DFT results

formula, symmetry, functional, isochoric heat capacity (50 K) [J/(mol K)], isochoric heat capacity (100 K) [J/(mol K)], isochoric heat capacity (200 K) [J/(mol K)], isochoric heat capacity (298 K) [J/(mol K)], isochoric heat capacity (600 K) [J/(mol K)], isochoric heat capacity (1000 K) [J/(mol K)], expt.
CdZnSeS, "P3m1, no. 156", DFT (r2SCAN), 34.4, 64.0, 86.8, 93.6, 98.0, 99.2, -
KTbGeS₄, "P2₁, no. 4", r2SCAN+rVV10, 51.1, 100.8, 144.2, 158.9, 170.1, 172.9, -
RhOF, "Pmmn, no. 59", r2SCAN+rVV10, 6.3, 19.5, 42.6, 55.8, 69.0, 72.6, -
Zr₂Sb, "I4/mmm, no. 139", DFT (r2SCAN), 23.4, 51.3, 67.5, 71.4, 73.8, 74.4, -
krausite (KFe(SO₄)₂·H₂O), -, r2SCAN+U, 51, 111, 184, 232, 306, 338, -
WMoO4, Cmmm, r2SCAN+U, 12.6, 40.2, 85.8, 111.0, 137.4, 145.2, -
Ag2As2O7, Fd-3m, DFT (r2SCAN), 29, 81, 165, 209, 254, 266, -
Se₂S, "P2₁, no. 4", r2SCAN+rVV10, 29.1, 48.6, 64.5, 69.6, 73.5, 74.4, -
BaAg₆O₄, "Pnna, no. 52", DFT (r2SCAN), 117, 168, 221, 245, 266, 272, -
CoFeTa₄O₁₂, "Cmmm, no. 65", r2SCAN+U, 54, 142, 272, 342, 416, 436, -
orthorhombic dicobalt silicide (Co2Si), -, DFT (r2SCAN), 7.5, 30.0, 55.8, 65.1, 72.3, 73.8, heat capacity = 70.67 J/(mol K) (298.15 K)
ScAu₃, "Pmmn, no. 59", DFT (r2SCAN), 50.8, 79.2, 93.6, 96.8, 99.2, 99.6, -
Na₃RuO₄, "C2/m, no. 12", DFT (r2SCAN), 20.0, 64.8, 129.6, 160.0, 188.0, 195.2, -
K2Se3, Cmc21, r2SCAN+rVV10, 61.0, 97.5, 116.5, 121.0, 123.5, 124.5, -
Mg2ZnTeO6, R3, DFT (r2SCAN), 19, 61, 139, 183, 229, 242, -
zinc monoarsenide (ZnAs), "Pbca, no. 61", DFT (r2SCAN), 17.2, 33.8, 44.6, 47.4, 49.2, 49.6, -
Sr₃Rh₂O₆, "R-3c, no. 167", DFT (r2SCAN), 40, 106, 188, 227, 261, 270, -
BaSbF₇, "P-1, no. 2", DFT (r2SCAN), 54.0, 106.2, 161.1, 187.2, 213.3, 220.5, -
orthorhombic perovskite samarium scandium oxide (SmScO3), -, DFT (r2SCAN), 15.0, 40.0, 79.5, 99.0, 117.0, 122.0, -
BaSrLaWO6, P-1, r2SCAN+U, 56, 116, 181, 210, 238, 245, -
post-aragonite barium carbonate (BaCO3), -, DFT (r2SCAN), 24.0, 50.0, 70.5, 82.5, 104.5, 115.5, BaCO3 (Pnma): heat capacity = 85.35 J/(mol K) (298 K)
AgScSe₂, "P-3m1, no. 164", DFT (r2SCAN), 42.0, 73.6, 91.6, 96.0, 98.8, 99.6, -
AlSbSe₄, "C2/m, no. 12", r2SCAN+rVV10, 48.6, 99.6, 132.6, 141.6, 147.6, 148.8, -
RbZn₂(HPO₄)(PO₄), "P-1, no. 2", DFT (r2SCAN), 62, 118, 185, 228, 295, 323, -
Sr₂LaRuO₆, "P2₁/c, no. 14", DFT (r2SCAN), 45, 104, 175, 207, 237, 245, -
caesium tetrabromozincate (Cs₂ZnBr₄), "Pnma, no. 62", r2SCAN+rVV10, 113.4, 148.4, 166.6, 170.8, 173.6, 174.3, -
IrAsSe, "Pca2₁, no. 29", DFT (r2SCAN), 12.9, 39.6, 62.4, 68.7, 73.2, 74.4, -
pentaniobium trisilicide (Nb₅Si₃), "I4/mcm, no. 140", DFT (r2SCAN), 26.4, 91.2, 155.2, 176.8, 193.6, 197.6, heat capacity = 43.349 cal/(mol K) (298 K)
Cu₂MgSn₃S₈, "R-3m, no. 166", DFT (r2SCAN), 78, 181, 284, 316, 340, 346, -
Cs₂SeBr₄Cl₂, "I4/mmm, no. 139", r2SCAN+rVV10, 122.4, 180.9, 210.6, 217.8, 223.2, 224.1, -
Cu3Au-type ZrIr₃, -, DFT (r2SCAN), 29.2, 68.4, 90.0, 95.2, 98.8, 99.2, -
trichromium silicide (Cr₃Si), "Pm-3n, no. 223", DFT (r2SCAN), 4.8, 31.6, 70.4, 84.8, 95.6, 98.4, heat capacity = 19.3 cal/(mol K) (298 K)